First-principles data

Al$_{2}$CaF$_{8}$ (space group C2/c, No. 15) by r²SCAN → Pugh's ratio B/G 1.85, longitudinal speed of sound 5.22 km s⁻¹, shear-wave speed c$_{s}$ 2.93 km s⁻¹, average elastic wave velocity v$_{m}$ 3.26 km s⁻¹, Debye temperature θ$_{D}$ 420 K, κ$_{min}$ 1.2 W/m·K
Mg3Ta6O11 (space group P-3m1) by HSE06 + SOC → undoped electrical conductivity over relaxation time along the a axis at 600 K 0.00010 ×10¹⁸ per Ω m s, undoped electrical conductivity over relaxation time along the a axis at 900 K 0.0078 ×10¹⁸ per Ω m s, intrinsic c-axis conductivity normalised by the relaxation time τ at 600 K 9e-05 ×10¹⁸ per Ω m s, intrinsic c-axis conductivity normalised by the relaxation time τ at 900 K 0.0062 ×10¹⁸ per Ω m s
Ga$_{3}$Rh$_{2}$Fe (space group P4/mmm, No. 123) by LDA → ΔE$_{f}$ -0.56 eV per atom
Tm2Rh3Ge5 (space group C2/c) by r²SCAN → plasma frequency 2.60 eV, rms Fermi velocity ⟨v_F²⟩^(1/2) 3.43 ×10⁵ m/s, ρ·λ 27.6 ×10⁻¹⁶ Ω m², plasma frequency along the direction where it is lowest 2.33 eV, largest principal plasma frequency 2.81 eV, ρ$_{0λ}$ along the best axis 24.5 ×10⁻¹⁶ Ω m²
Sc3Pd2Ga7 (space group Cmmm) by r²SCAN → number of electrons in occupied 4p states per Ga atom 2.3, mean energy of the filled gallium 4p states measured from the Fermi level -3.34 eV
MgPd6Pb (space group P4/mmm), (101) surface by the study of adsorption in the RPA (on RPBE's orbitals and structures) → random-phase approximation (RPA) energy of atop-bound H minus that at its lowest-energy alternative site 0.57 eV
I4/mmm Ca2ZnN2(001) on Fm-3m HfO2(111) by r2SCAN+rVV10 with HSE06 band edges → barrier height for holes going from Ca$_{2}$ZnN$_{2}$ to HfO$_{2}$ 3.62 eV, barrier height for electrons going from HfO$_{2}$ to Ca$_{2}$ZnN$_{2}$ -0.22 eV
ordered YMg$_{0.75}$Cd$_{0.25}$ (space group P4/mmm, No. 123) by r²SCAN → average net Bader charge per Y atom 1.15 e, average net Bader charge per Mg atom -0.94 e, average net Bader charge per Cd atom -1.77 e
amorphous B59N41 at 3.486 g/cm³ by r2SCAN+rVV10 (remark: a learned potential made the glass; the glass is under strong stress) → cell pressure 42.5 GPa
Cs2BiOF5 (space group I4mm) by MS-PBEl → average volume per atom 25.6 Å^3/atom
HgZn2S3 (space group R3m) by AM05+U → average volume per atom 21.0 Å^3/atom
Zn$_{6}$RhNi (space group Fmmm, No. 69) by r²SCAN → average net Bader charge per Ni atom -0.20 e, average net Bader charge per Rh atom -0.71 e, average net Bader charge per Zn atom 0.15 e
ZrYF$_{7}$ (space group P2$_{1}$, No. 4), electron carriers by r2SCAN + SOC → thermopower at 600 K for a doping level of 1e+18 cm⁻³ -759 μV/K, thermopower at 600 K for a doping level of 1e+19 cm⁻³ -560 μV/K, thermopower at 600 K for a doping level of 1e+20 cm⁻³ -362 μV/K, thermopower at 600 K for a doping level of 1e+21 cm⁻³ -168 μV/K
CuFe$_{2}$ScZr$_{2}$ (space group I4mm, No. 107), (110)-plane biaxial strain: +3.6%, cell clamped out of plane by r²SCAN → average nearest-neighbour interatomic distance 2.764 Å, shortest Sc nearest-neighbour distance 2.777 Å, first-shell Sc bond distance (max.) 3.678 Å
Ir$_{2}$CoTi (space group P4/mmm, No. 123) by r²SCAN → absorption cross section per particle volume (C$_{abs}$/V) for a small sphere immersed in water, 400 to 700 nm 6.8 μm²/μm³, absorption cross section per particle volume (C$_{abs}$/V) for a small sphere immersed in water, 700 to 1350 nm 4.0 μm²/μm³
CoSr$_{2}$BaO$_{5}$ (space group I4/mcm, No. 140) by r2SCAN+U shifted to the HSE06 gap → calculated blueshift of the absorption onset from the bandgap 0.07 eV, E$_{onset}$ (direct absorption, α = 10/μm) 1.96 eV, direct contribution to the absorption coefficient at 589 nm 15 per μm, maximum theoretical PV efficiency for a 0.5-micrometer-thick absorber (direct absorption only) 24.2 %
K2CdZn2Te4 (space group C2/m) by r2SCAN+rVV10 shifted to the HSE06 gap → static refractive index n(0) 2.56, ion-clamped dielectric constant 6.54, RI at 589 nm 2.81, Δn (long-wavelength limit) 0.100, birefringence value (Δn) at λ = 589 nm 0.136, E$_{onset}$ (direct absorption, α = 1/μm) 2.55 eV
C$_{4}$H$_{8}$BF$_{4}$LiO (space group P2$_{1}$/c, No. 14) by r2SCAN+rVV10 → electron effective mass m* (in-plane) 1.2 m₀, m*$_{DOS}$ (electrons) 1.4 m₀, effective DOS N$_{c}$ (T = 300 K) 3.9e+19 cm^-3, energy separation between the two lowest conduction bands 0.50 eV, valence-band hole effective mass 21 m₀, hole eff. mass (in-plane) 15 m₀
CuAlSe$_{2}$(101)/CuInS$_{2}$(101) junction, lattice match 3 by r2SCAN+rVV10 with HSE06 band edges (remark: this method missed its lab check) → barrier height for holes going from CuAlSe$_{2}$ to CuInS$_{2}$ -0.31 eV, barrier height for electrons going from CuInS$_{2}$ to CuAlSe$_{2}$ 0.81 eV
ZnS2 (space group Pa-3) by HSE → magnetization M 0.00 μB/atom
AgPd$_{2}$Sb$_{2}$ (space group C2/m, No. 12) by r²SCAN → calculated E$_{g}$ 0.00 eV
In6AsP2Sb3 (space group C2/m) by r²SCAN → longitudinal wave velocity of the polycrystalline aggregate 3.826 km s⁻¹, transverse sound velocity v$_{t}$ of the polycrystalline aggregate 1.926 km s⁻¹, Debye temperature from elastic constants 220.7 K
sulvanite-type copper vanadium telluride by r²SCAN → volumetric mass density 6.06 g/cm³, energy relative to competing phases -49 meV atom⁻¹, cohesive energy per atom 3.48 eV per atom
Cs2Li3GaO4 (space group Ibam), at 300 K by r²SCAN → lattice thermal conductivity along the a axis 4.6 W/m·K, b-axis lattice thermal conductivity 4.0 W/m·K, κ$_{ph}$ ∥ c 0.85 W/m·K
BaPd5 (space group P6/mmm) by r²SCAN → ħω_ph at 50% of cumulative ρ(77 K) 8.9 meV
Ni$_{2}$NbTeSe$_{2}$ (space group P2$_{1}$/m, No. 11) by r2SCAN+rVV10 → number of electrons in occupied 5p states per Te atom 4.2, mean energy of the filled tellurium 5p states measured from the Fermi level -3.40 eV, number of electrons in occupied 4p states per Se atom 4.4, mean energy of the filled selenium 4p states measured from the Fermi level -3.86 eV
Al$_{7}$Cu$_{5}$Pu (space group Imm2, No. 44) by r²SCAN → average vacancy-set energy 1.20 eV
Y$_{3}$DyLi$_{4}$S$_{8}$ (space group R-3m, No. 166) by r2SCAN shifted to the HSE06 gap → static refractive index n(0) 2.32, ion-clamped dielectric constant 5.36, RI at 589 nm 2.43, Δn (long-wavelength limit) 0.088, birefringence value (Δn) at λ = 589 nm 0.108, Abbe number 15
AgPtY$_{2}$ (space group Pmc2$_{1}$, No. 26) by r²SCAN → modulus of elasticity in shear 28.4 GPa, Young's modulus of elasticity 77.2 GPa, ν 0.36, volumetric mass density 8.60 g/cm³, modulus of hydrostatic compression 89.0 GPa, universal anisotropy 0.17
Cu3Au-type ZnPt$_{3}$ by PBEsol + SOC → plasma energy ħω_p 5.2 eV, rms Fermi velocity 0.35 ×10⁶ m/s, Fermi-level density of states g(E$_{F}$) summed over spin 1.23 per eV per atom, EPC constant λ 0.60, transport electron-phonon coupling constant 0.64, median phonon energy weighted by α_tr²F(ω)/ω 12 meV
Al$_{8}$Ni$_{6}$Mg (space group R-3, No. 148) by r²SCAN → real part of the dielectric function at 633 nm 0.50, imaginary relative permittivity (2nk) at 633 nm 11
ordered PtSe$_{0.5}$S$_{0.5}$ (space group P-4m2, No. 115) by HSE06 + SOC → thermopower of the undoped material at 900 K assuming DOS-proportional scattering -500 μV/K